r²SCAN predicts that AgScS₂ (R3m) has a field gradient Vzz (Ag) of -3.33 ×10²¹ V/m², a field gradient's asymmetry (Ag) of 0.00, a field gradient Vzz (Sc) of 0.27 ×10²¹ V/m², a field gradient's asymmetry (Sc) of 0.00, a quadrupole coupling size (Sc) of 1.44 MHz and a highest NQR line (Sc) of 0.309 MHz.

HSE06 with spin–orbit coupling gives BaAu₂SnSeS₃ (P1) a undoped Seebeck coefficient (best conducting, 900 K) of 304 μV/K, a undoped Seebeck coefficient (second, 900 K) of 65 μV/K and a undoped Seebeck coefficient (third, 900 K) of -470 μV/K.

HSE predicts that ordered Zr₂Al₀.₅In₀.₅ (Pmmn) has a density of states within about 0.4 eV of the Fermi level of 0.740 states/eV per atom.

r²SCAN predicts that Au₄SiP₈ (I4₁/a) has an energy above hull of 83 meV/atom, a cohesive energy of 3.58 eV/atom, a density of 7.16 g/cm³ and a formation energy with spin-orbit coupling of -0.087 eV/atom.

r²SCAN predicts that Ni3Pd3Pt2 (Immm) has a net moment of 0.6 μB per atom.

r²SCAN+rVV10 gives InGaHf3N3SeBr (P-3) (wavelength: 633, thickness: 10) a least plasma energy over polarisations of 0.08 eV, a ratio of the second-greatest to the greatest of the three principal plasma energies of 1, a width of the clear window above the lowest plasmon of 0.00 eV, a reflectance at 633 nm of 68 %, a plasmonic quality −ε1/ε2 at 633 nm of 0.00 and a lightness L* of 79.

r²SCAN with spin–orbit coupling gives conduction electrons in InSiS₃ (C2/m) a Seebeck coefficient at 900 K (doping 1e+18 per cm³) of -697 μV/K, a Seebeck coefficient at 900 K (doping 1e+19 per cm³) of -500 μV/K, a Seebeck coefficient at 900 K (doping 1e+20 per cm³) of -308 μV/K and a Seebeck coefficient at 900 K (doping 1e+21 per cm³) of -153 μV/K.

r²SCAN predicts that Er₆Mn₂₃ (Fm3̄m) has a net moment without 4f moments of 34.83 μB per formula unit, a magnetisation without 4f moments of 0.80 T and a spin polarisation at Fermi level percent without 4f moments of 77.